First-principles data

- SrIrGe2 in R-3m, +0.75% biaxial strain in the (0001) plane: r2SCAN density of states within about 0.2 eV of the Fermi energy 0.586 states/eV per atom, ⟨vF⟩ 4.227 10⁵ m/s, total energy per atom referenced to zero strain 1.526 meV per atom, average in-plane normal stress (+ tensile, − compressive) 1.715 GPa
- CaCo2As2 in P-3m1: LDA density of states within about 0.2 eV of the Fermi energy 0.785 states/eV per atom
- Zr6FeSb2 in P-62m: r²SCAN+rVV10 density of states within about 0.2 eV of the Fermi energy 0.957 states/eV per atom
- ZrHfAlC in P-3m1: r2SCAN density of states within about 0.2 eV of the Fermi energy 0.301 states/eV per atom
- (001) AuCuIn surface in I4/mmm, 20.4 Å thick: r2SCAN (remark: doubtful) density of states within about 0.2 eV of the Fermi energy 0.323 states/eV per atom
- Ga3BN3P in Cm: r2SCAN density of states within about 0.2 eV of the Fermi energy 0.019 states/eV per atom
- C15 TiCr2, +1.12% shear deformation between [001] and [110]: r2SCAN density of states within about 0.2 eV of the Fermi energy 0.482 states/eV per atom, total energy per atom referenced to zero strain 0.460 meV per atom, shear stress 0.973 GPa
- h-gallium monotelluride, at 8 GPa: rSCAN density of states within about 0.2 eV of the Fermi energy 0.018 states/eV per atom
- MgPtCu4 in F-43m: HSE06 density of states within about 0.2 eV of the Fermi energy 0.252 states/eV per atom
- Sc2Ni2Pb in Immm: optB88-vdW density of states within about 0.2 eV of the Fermi energy 0.645 states/eV per atom
- CoCu5 in P2/m: PBEsol+SOC density of states within about 0.2 eV of the Fermi energy 0.551 states/eV per atom, largest atomic spin magnetic moment 1.308 μ_B, magnitude of the largest atomic orbital magnetic moment 0.085 μ_B
- VPd5 in Cmmm: WC density of states within about 0.2 eV of the Fermi energy 0.990 states/eV per atom, degree of spin polarisation around EF 39.79 %, largest atomic spin magnetic moment 0.947 μ_B
- Ga2Al2N3As in P3m1, at 20 GPa: r2SCAN density of states within about 0.2 eV of the Fermi energy 0.143 states/eV per atom
- Lu3N2 in P-3m1: r²SCAN+SOC density of states within about 0.2 eV of the Fermi energy 0.291 states/eV per atom
- Au (gold): MS1 density of states within about 0.2 eV of the Fermi energy 0.281 states/eV per atom, ⟨vF⟩ 13.50 10⁵ m/s
- Hf2AlC in R3m: r²SCAN-L density of states within about 0.2 eV of the Fermi energy 0.292 states/eV per atom, ⟨vF⟩ 5.382 10⁵ m/s